{"compound": "Ca5In2Ga2", "space_group": "Cmce", "method": "r²SCAN", "interband ε2 (3 eV)": 5.9, "interband ε2 (5 eV)": 5.2}
{"compound": "KHf2S4", "space_group": "P2/m, monoclinic", "method": "r²SCAN+rVV10", "interband ε2 (3 eV)": 7.9, "interband ε2 (5 eV)": 3.0}
{"compound": "Ir4Pt", "space_group": "I4/m, tetragonal", "method": "r²SCAN", "interband ε2 (3 eV)": 17, "interband ε2 (5 eV)": 5.7}
{"compound": "Ir2CuB", "space_group": "Cmcm", "method": "r²SCAN", "interband ε2 (0.5 eV)": 53, "interband ε2 (0.75 eV)": 37, "interband ε2 (1 eV)": 27, "interband ε2 (1.25 eV)": 26, "interband ε2 (1.5 eV)": 23, "interband ε2 (2 eV)": 19}
{"compound": "Sc5Rh4Au", "space_group": "P4/mmm, tetragonal", "method": "r²SCAN", "interband ε2 (0.5 eV)": 84, "interband ε2 (0.75 eV)": 54, "interband ε2 (1 eV)": 32, "interband ε2 (1.25 eV)": 24, "interband ε2 (1.5 eV)": 16, "interband ε2 (2 eV)": 7.6}
{"compound": "ScCu2", "space_group": "I4/mmm, tetragonal", "method": "r²SCAN", "interband ε2 (3 eV)": 11, "interband ε2 (5 eV)": 10}
{"compound": "CaSn2Sb2", "space_group": "R-3m, rhombohedral", "method": "r²SCAN+rVV10", "interband ε2 (3 eV)": 33, "interband ε2 (5 eV)": 3.0}
{"compound": "Ba3Sn11", "space_group": "Immm, orthorhombic", "method": "r²SCAN", "interband ε2 (0.5 eV)": 109, "interband ε2 (0.75 eV)": 58, "interband ε2 (1 eV)": 42, "interband ε2 (1.25 eV)": 34, "interband ε2 (1.5 eV)": 32, "interband ε2 (2 eV)": 26}
{"compound": "AgPd3Te6", "space_group": "R3, rhombohedral", "method": "r²SCAN+rVV10", "interband ε2 (3 eV)": 7.2, "interband ε2 (5 eV)": 4.9}
{"compound": "NbRh3Zn2", "space_group": "P4/mmm, tetragonal", "method": "r²SCAN", "interband ε2 (0.5 eV)": 58, "interband ε2 (0.75 eV)": 50, "interband ε2 (1 eV)": 35, "interband ε2 (1.25 eV)": 35, "interband ε2 (1.5 eV)": 26, "interband ε2 (2 eV)": 20}
{"compound": "Au4In2Sn", "space_group": "R-3m, rhombohedral", "method": "r²SCAN", "interband ε2 (0.5 eV)": 186, "interband ε2 (0.75 eV)": 93, "interband ε2 (1 eV)": 58, "interband ε2 (1.25 eV)": 36, "interband ε2 (1.5 eV)": 33, "interband ε2 (2 eV)": 15}
{"compound": "YIrSi2", "space_group": "Immm, orthorhombic", "method": "r²SCAN", "interband ε2 (3 eV)": 12, "interband ε2 (5 eV)": 11}